Simulation summary

We ran r2SCAN meta-GGA on Ba2Rh3Sn5 in No. 72 and found that its cell volume V is 977.2 Å³, its number of atoms in the cell is 40 and its volume per atom is 24.43 Å³.
When Sr2CoO4 in No. 139 is calculated with DFT (PBEsol), the conventional cell volume is 173.2 Å³ and the number of atoms in the cell is 14.
When CsNaHf2Ta32Bi4 in P4mm is calculated with r2SCAN+rVV10, the cell volume V is 807.6 Å³, the number of atoms in the cell is 40 and the volume per atom is 20.19 Å³.
When Cu2O in Pn-3m is calculated with HSE06 hybrid DFT, the cell volume is 78.48 Å³, the number of atoms in the cell is 6 and the volume per atom is 13.08 Å³.